Calculated properties

1. BaB4S7 in No. 31: G0W0@r2SCAN calculated direct–fundamental quasiparticle gap difference (G₀W₀, electron–hole interaction neglected) 0.00 eV
2. InGaTeO6 in No. 150: G0W0@r2SCAN calculated direct–fundamental quasiparticle gap difference (G₀W₀, electron–hole interaction neglected) 0.04 eV
3. cadmium gallium aluminum sulfide (CdGaAlS4) in No. 82: G0W0@r2SCAN calculated direct–fundamental quasiparticle gap difference (G₀W₀, electron–hole interaction neglected) 0.02 eV
4. In5As3S3 in Pmm2: G0W0@r2SCAN calculated direct–fundamental quasiparticle gap difference (G₀W₀, electron–hole interaction neglected) 0.00 eV
5. beta-lithium gallate: G0W0@r2SCAN calculated direct–fundamental quasiparticle gap difference (G₀W₀, electron–hole interaction neglected) 0.00 eV